Computed values

r²SCAN gives the (01-18) surface plane of TiV3C4 (space group R-3m) a work function of 4.12 eV. r²SCAN predicts that the (001) surface plane of Co2Al3 (space group I4/mmm) (slab thickness = 14.1 Å) has a work function of 3.55 eV. r²SCAN predicts that the (111) surface plane of cubic BaNbO3 (Nb-terminated, with BaO3 beneath) has a work function of 4.01 eV. r²SCAN predicts that the (110) surface plane of B2 ScIr (space group Pm-3m) (slab thickness = 11.3 Å) has a work function of 4.24 eV. r²SCAN predicts that the (130) surface plane of Ni2PdP (space group Cmcm) (NM calculation) has a work function of 4.97 eV. mBEEF gives the (101) surface of Hf4FeSi (space group P4/mcc) (8.2 Å film) a work function of 3.86 eV. r²SCAN predicts that the (0001) surface plane of ZrMn6GaSn5 (space group P-6m2) (Sn-terminated, with 3 Mn beneath) has a work function of 4.70 eV. r²SCAN gives the (001) surface plane of Ti4IrAg (space group P4/mmm) (terminated by half a plane of Ag, with Ti beneath) a work function of 4.12 eV. r²SCAN gives the (010) surface of MgTi3V5O16 (space group P1) (ending in half a plane of O over O) a work function of 4.63 eV. r²SCAN gives the (40-1) surface plane of NiV2S4 (space group C2/m) (S-terminated, with V beneath) a work function of 5.50 eV. DFT-LDA gives the (0001) surface plane of Mg3Au2Ag2 (space group R-3m) (slab thickness = 13.4 Å) (remark: doubtful) a work function of 3.88 eV. r²SCAN gives the (010) surface plane of YMg2Co (space group P-1) (Y-terminated, with MgCo beneath) a work function of 3.22 eV. r²SCAN predicts that the (101) surface plane of Zr5AlSn2 (space group I4/mcm) has a work function of 3.68 eV. r²SCAN gives the (112) surface plane of UCoGa5 (space group P4/mmm) (terminated by 2 Ga, with UCoGa beneath) a work function of 4.03 eV. r²SCAN predicts that the (110) surface plane of ordered Sc3.5Ga1.5N (space group Cmmm) (terminated by half a plane of Ga, with Sc and Ga beneath) has a work function of 3.49 eV. r²SCAN predicts that the (001) surface plane of Hf4N5 (space group I4/m) has a work function of 2.75 eV. r²SCAN gives the (112) surface plane of PaSc3Os4 (space group P4/mmm) a work function of 4.03 eV. r²SCAN gives the (041) surface plane of Mn5Ga (space group Cmmm) a work function of 3.82 eV. HISS predicts that a slab cut parallel to the (100) plane of Mg2LaSnGe (thickness ~9 Å, Cd replacing the outermost Mg atoms) has a work function of 3.29 eV. r²SCAN predicts that the (001) surface of AgCu3F9 (space group P21/m) (ending in Ag over 2 F) has a work function of 6.77 eV. r²SCAN+rVV10 predicts that the (001) surface plane of CrNbSe5 (space group P21/m) (terminated by half a plane of Se, with NbSe beneath) has a work function of 4.74 eV. r²SCAN gives the (10-11) surface of LiGaGe (space group P63mc) (ending in Ga over LiGe) a work function of 3.89 eV. r²SCAN predicts that the (105) surface plane of Sc5AsS4 (space group Immm) has a work function of 2.90 eV. HSE predicts that the (010) surface of RuB (space group Immm) (9.8 Å film) has a work function of 5.51 eV.